DFT results

Within r2SCAN meta-GGA, RhAsP in No. 14 is found to have an electric field gradient Vzz at Rh of 7.30 ×10²¹ V/m², an asymmetry parameter η of the Rh EFG tensor of 0.80, an electric field gradient Vzz at As of -15.6 ×10²¹ V/m², an asymmetry parameter η of the As EFG tensor of 0.78, a magnitude of e²qQ/h at the As site of 117 MHz and a maximum arsenic nuclear quadrupole resonance (NQR) frequency of 64.4 MHz.
Within r2SCAN+U+rVV10, sodium copper mercury chloride (Na2CuHgCl6) in No. 1 is found to have an electric field gradient Vzz at Cu of -12.7 ×10²¹ V/m², an asymmetry parameter η of the Cu EFG tensor of 0.01, a magnitude of e²qQ/h at the Cu site of 67.5 MHz and a maximum copper nuclear quadrupole resonance (NQR) frequency of 33.7 MHz.
La2Cu4Zn3Al intermetallic in No. 115 was studied in r2SCAN meta-GGA, where its electric field gradient Vzz at La equals 2.45 ×10²¹ V/m², its asymmetry parameter η of the La EFG tensor equals 0.75, its magnitude of e²qQ/h at the La site equals 12.2 MHz, its maximum lanthanum nuclear quadrupole resonance (NQR) frequency equals 2.46 MHz, its electric field gradient Vzz at Al equals -0.61 ×10²¹ V/m² and its asymmetry parameter η of the Al EFG tensor equals 0.00.
Within r2SCAN meta-GGA, barium zinc oxide (BaZnO2) in No. 62 is found to have an electric field gradient Vzz at Ba of 3.87 ×10²¹ V/m², an asymmetry parameter η of the Ba EFG tensor of 0.90, a magnitude of e²qQ/h at the Ba site of 22.1 MHz, a maximum barium nuclear quadrupole resonance (NQR) frequency of 12.4 MHz, an electric field gradient Vzz at Zn of -9.69 ×10²¹ V/m² and an asymmetry parameter η of the Zn EFG tensor of 0.38.
Within r2SCAN+U, Fe2MgBa2B2P4O18 in No. 1 is found to have an electric field gradient Vzz at Mg of -2.26 ×10²¹ V/m², an asymmetry parameter η of the Mg EFG tensor of 0.54, a magnitude of e²qQ/h at the Mg site of 10.9 MHz and a maximum magnesium nuclear quadrupole resonance (NQR) frequency of 3.11 MHz.
Within r2SCAN meta-GGA, yttrium scandium sulfide (YScS) in No. 156 is found to have an electric field gradient Vzz at Y of -1.73 ×10²¹ V/m², an asymmetry parameter η of the Y EFG tensor of 0.00, an electric field gradient Vzz at Sc of -1.16 ×10²¹ V/m², an asymmetry parameter η of the Sc EFG tensor of 0.00, a magnitude of e²qQ/h at the Sc site of 6.17 MHz and a maximum scandium nuclear quadrupole resonance (NQR) frequency of 1.32 MHz.
barium actinium beryllium sulfide (BaAc2BeS5) in No. 140 was studied in r2SCAN meta-GGA, where its electric field gradient Vzz at Ba equals -5.01 ×10²¹ V/m², its asymmetry parameter η of the Ba EFG tensor equals 0.00, its magnitude of e²qQ/h at the Ba site equals 28.6 MHz, its maximum barium nuclear quadrupole resonance (NQR) frequency equals 14.3 MHz, its electric field gradient Vzz at Be equals -0.075 ×10²¹ V/m² and its asymmetry parameter η of the Be EFG tensor equals 0.00.
Within r2SCAN meta-GGA, copper platinum silicide (Cu2PtSi) in No. 44 is found to have an electric field gradient Vzz at Si of 1.06 ×10²¹ V/m².
LaAuGa intermetallic in No. 187 was studied in r2SCAN meta-GGA, where its electric field gradient Vzz at Ga equals 7.76 ×10²¹ V/m², its asymmetry parameter η of the Ga EFG tensor equals 0.00, its magnitude of e²qQ/h at the Ga site equals 32.1 MHz and its maximum gallium nuclear quadrupole resonance (NQR) frequency equals 16.0 MHz.
Na2VSiO7C in No. 11 was studied in r2SCAN+U, where its electric field gradient Vzz at Na equals 1.42 ×10²¹ V/m², its asymmetry parameter η of the Na EFG tensor equals 0.74, its magnitude of e²qQ/h at the Na site equals 3.56 MHz, its maximum sodium nuclear quadrupole resonance (NQR) frequency equals 1.94 MHz, its electric field gradient Vzz at V equals 7.47 ×10²¹ V/m² and its asymmetry parameter η of the V EFG tensor equals 0.59.
Ba2PtH6 in Cmce was studied in r2SCAN meta-GGA, where its electric field gradient Vzz at Ba equals 1.50 ×10²¹ V/m², its asymmetry parameter η of the Ba EFG tensor equals 0.08, its magnitude of e²qQ/h at the Ba site equals 8.56 MHz and its maximum barium nuclear quadrupole resonance (NQR) frequency equals 4.29 MHz.
Cs5K3Cl8 in R-3m was studied in r2SCAN+rVV10, where its electric field gradient Vzz at K equals 0.57 ×10²¹ V/m², its asymmetry parameter η of the K EFG tensor equals 0.98, its magnitude of e²qQ/h at the K site equals 0.829 MHz and its maximum potassium nuclear quadrupole resonance (NQR) frequency equals 0.476 MHz.
Within r2SCAN+rVV10, barium cerium copper selenide (BaCeCuSe3) in No. 63 is found to have an electric field gradient Vzz at Ba of 2.93 ×10²¹ V/m², an asymmetry parameter η of the Ba EFG tensor of 0.80, a magnitude of e²qQ/h at the Ba site of 16.7 MHz, a maximum barium nuclear quadrupole resonance (NQR) frequency of 9.20 MHz, an electric field gradient Vzz at Cu of -1.49 ×10²¹ V/m² and an asymmetry parameter η of the Cu EFG tensor of 0.24.
Within r2SCAN meta-GGA, Ti3CoAl2C in Fd-3m is found to have an electric field gradient Vzz at C of -0.10 ×10²¹ V/m² and an asymmetry parameter η of the C EFG tensor of 0.00.
EuCaNCl in No. 160 was studied in r2SCAN meta-GGA, where its electric field gradient Vzz at Cl equals 2.46 ×10²¹ V/m², its asymmetry parameter η of the Cl EFG tensor equals 0.00, its magnitude of e²qQ/h at the Cl site equals 4.85 MHz and its maximum chlorine nuclear quadrupole resonance (NQR) frequency equals 2.43 MHz.
TiTeS in P21/m was studied in r2SCAN+rVV10, where its electric field gradient Vzz at Ti equals -1.79 ×10²¹ V/m², its asymmetry parameter η of the Ti EFG tensor equals 0.51, its magnitude of e²qQ/h at the Ti site equals 10.7 MHz, its maximum titanium nuclear quadrupole resonance (NQR) frequency equals 2.23 MHz, its electric field gradient Vzz at Te equals 18.6 ×10²¹ V/m² and its asymmetry parameter η of the Te EFG tensor equals 0.48.
NpPN in No. 63 was studied in r2SCAN meta-GGA, where its electric field gradient Vzz at P equals 8.35 ×10²¹ V/m², its asymmetry parameter η of the P EFG tensor equals 0.28, its electric field gradient Vzz at N equals -0.29 ×10²¹ V/m², its asymmetry parameter η of the N EFG tensor equals 0.74, its magnitude of e²qQ/h at the N site equals 0.144 MHz and its maximum nitrogen nuclear quadrupole resonance (NQR) frequency equals 0.135 MHz.
Within r2SCAN meta-GGA, Cr6C3N in No. 12 is found to have an electric field gradient Vzz at N of -0.73 ×10²¹ V/m², an asymmetry parameter η of the N EFG tensor of 0.92, a magnitude of e²qQ/h at the N site of 0.362 MHz and a maximum nitrogen nuclear quadrupole resonance (NQR) frequency of 0.355 MHz.
La3RhAg2 intermetallic in No. 65 was studied in r2SCAN meta-GGA, where its electric field gradient Vzz at Rh equals -4.14 ×10²¹ V/m² and its asymmetry parameter η of the Rh EFG tensor equals 0.53.
Y5FeAg2 intermetallic in No. 55 was studied in r2SCAN meta-GGA, where its electric field gradient Vzz at Fe equals 1.67 ×10²¹ V/m², its asymmetry parameter η of the Fe EFG tensor equals 0.28, its electric field gradient Vzz at Ag equals 7.15 ×10²¹ V/m² and its asymmetry parameter η of the Ag EFG tensor equals 0.99.
Within r2SCAN meta-GGA, WMo4Al intermetallic in No. 12 is found to have an electric field gradient Vzz at W of -3.17 ×10²¹ V/m², an asymmetry parameter η of the W EFG tensor of 0.90, an electric field gradient Vzz at Al of -0.72 ×10²¹ V/m², an asymmetry parameter η of the Al EFG tensor of 0.29, a magnitude of e²qQ/h at the Al site of 2.57 MHz and a maximum aluminum nuclear quadrupole resonance (NQR) frequency of 0.758 MHz.
Y3Rh2Cu intermetallic in No. 123 was studied in r2SCAN meta-GGA, where its electric field gradient Vzz at Rh equals 0.47 ×10²¹ V/m², its asymmetry parameter η of the Rh EFG tensor equals 0.00, its electric field gradient Vzz at Cu equals 0.70 ×10²¹ V/m², its asymmetry parameter η of the Cu EFG tensor equals 0.00, its magnitude of e²qQ/h at the Cu site equals 3.72 MHz and its maximum copper nuclear quadrupole resonance (NQR) frequency equals 1.86 MHz.
Within r2SCAN meta-GGA, neodymium iron boride (NdFe12B6) in No. 166 is found to have an electric field gradient Vzz at B of 0.89 ×10²¹ V/m², an asymmetry parameter η of the B EFG tensor of 0.49, a magnitude of e²qQ/h at the B site of 0.878 MHz and a maximum boron nuclear quadrupole resonance (NQR) frequency of 0.456 MHz.
KYbP2O7·2H2O in No. 14 was studied in r2SCAN meta-GGA, where its electric field gradient Vzz at K equals -2.92 ×10²¹ V/m², its asymmetry parameter η of the K EFG tensor equals 0.23, its magnitude of e²qQ/h at the K site equals 4.26 MHz and its maximum potassium nuclear quadrupole resonance (NQR) frequency equals 2.15 MHz.
Within r2SCAN meta-GGA, Cu2FeZr3S8 in R-3m is found to have an electric field gradient Vzz at Cu of 2.35 ×10²¹ V/m², an asymmetry parameter η of the Cu EFG tensor of 0.00, a magnitude of e²qQ/h at the Cu site of 12.5 MHz, a maximum copper nuclear quadrupole resonance (NQR) frequency of 6.25 MHz, an electric field gradient Vzz at Fe of -13.0 ×10²¹ V/m² and an asymmetry parameter η of the Fe EFG tensor of 0.00.
Within r2SCAN meta-GGA, Na2SiH6 in No. 225 is found to have an electric field gradient Vzz at Na of 0.00 ×10²¹ V/m², an electric field gradient Vzz at Si of 0.00 ×10²¹ V/m², an electric field gradient Vzz at H of 0.77 ×10²¹ V/m², an asymmetry parameter η of the H EFG tensor of 0.00, a magnitude of e²qQ/h at the H site of 0.054 MHz and a maximum hydrogen nuclear quadrupole resonance (NQR) frequency of 0.040 MHz.
Y3Mg3IrCuAl in P-6 was studied in r2SCAN meta-GGA, where its electric field gradient Vzz at Cu equals 2.10 ×10²¹ V/m², its asymmetry parameter η of the Cu EFG tensor equals 0.00, its magnitude of e²qQ/h at the Cu site equals 11.2 MHz, its maximum copper nuclear quadrupole resonance (NQR) frequency equals 5.59 MHz, its electric field gradient Vzz at Al equals 1.83 ×10²¹ V/m² and its asymmetry parameter η of the Al EFG tensor equals 0.00.
Ba8Rh2Ir intermetallic in No. 12 was studied in r2SCAN+rVV10, where its electric field gradient Vzz at Rh equals -5.14 ×10²¹ V/m².
Within r2SCAN meta-GGA, CaRh2GaSn intermetallic in No. 129 is found to have an electric field gradient Vzz at Ca of -0.49 ×10²¹ V/m², an asymmetry parameter η of the Ca EFG tensor of 0.00, a magnitude of e²qQ/h at the Ca site of 0.484 MHz, a maximum calcium nuclear quadrupole resonance (NQR) frequency of 0.104 MHz, an electric field gradient Vzz at Ga of 4.53 ×10²¹ V/m² and an asymmetry parameter η of the Ga EFG tensor of 0.00.
Within r2SCAN+U, cobalt tin fluoride (CoSnF6) in No. 148 is found to have an electric field gradient Vzz at Co of 8.98 ×10²¹ V/m², an asymmetry parameter η of the Co EFG tensor of 0.00, a magnitude of e²qQ/h at the Co site of 91.2 MHz, a maximum cobalt nuclear quadrupole resonance (NQR) frequency of 19.6 MHz, an electric field gradient Vzz at Sn of -0.72 ×10²¹ V/m² and an asymmetry parameter η of the Sn EFG tensor of 0.00.
Within r2SCAN+rVV10, Sr3As2O in No. 55 is found to have an electric field gradient Vzz at O of -3.63 ×10²¹ V/m², an asymmetry parameter η of the O EFG tensor of 0.16, a magnitude of e²qQ/h at the O site of 2.25 MHz and a maximum oxygen nuclear quadrupole resonance (NQR) frequency of 0.671 MHz.
Within r2SCAN meta-GGA, Ca3Au9Zn2 intermetallic in No. 71 is found to have an electric field gradient Vzz at Zn of 4.71 ×10²¹ V/m², an asymmetry parameter η of the Zn EFG tensor of 0.57, a magnitude of e²qQ/h at the Zn site of 13.9 MHz and a maximum zinc nuclear quadrupole resonance (NQR) frequency of 3.95 MHz.